Simulation summary

DFT (PBEsol) predicts that MoRh6Sn (space group P4/mmm) has a lowest optical phonon at the zone centre (negative if imaginary) of 122.7 cm⁻¹, a resistivity from phonons at 300 K (in the basal plane) of 14.89 μΩ cm, a resistivity from phonons at 300 K (along c) of 18.19 μΩ cm, an electron-phonon coupling constant λ of 0.335 and an electrons' mean free path at 300 K of 6.798 nm.